Task: estimate the DFT (PBEsol) result for Ge₃S₂Se₂Sn₃Te₂ (#8).
Answer: unit cell volume (Z = 2) 600.5 Å³

Q: What does GFN1-xTB (tight binding) give for Ga4P3As (Cm)?
A: The unit cell volume is 365.3 Å³, the number of formula units Z is 2 and the volume per atom is 22.83 Å³.

Task: estimate the r2SCAN meta-GGA result for Bi₂In₈Zn (#71).
Answer: cell volume V 603.7 Å³ and number of atoms in the cell 22

Q: What does PET-OMat-S+D3(BJ) (machine-learned potential) give for AlCl₃ (#148)?
A: The volume of the unit cell (hexagonal axes) is 535.0 Å³ and the number of formula units Z is 6.